- Sr5Sn3 (I4/mcm), holes: r2SCAN + SOC (remark: The undoped crystal's own electrons and holes change the coefficient by 10 μV/K or more up to 10²¹ per cm³ at 300 K, up to 10²¹ at 600 K and up to 10²¹ at 900 K, and the second set's often at heavier doping and lower temperature too. Those values, of which some even have their sign reversed, hang on the overlap, and on giving electrons and holes the same relaxation time. r2SCAN can close a real gap. HSE06 gives these bands no gap) Seebeck coefficient S at T = 600 K and doping concentration 1e+18 cm⁻³ -47 uV/K, Seebeck coefficient S at T = 600 K and doping concentration 1e+19 cm⁻³ -45 uV/K, Seebeck coefficient S at T = 600 K and doping concentration 1e+20 cm⁻³ -32 uV/K, Seebeck coefficient S at T = 600 K and doping concentration 1e+21 cm⁻³ 45 uV/K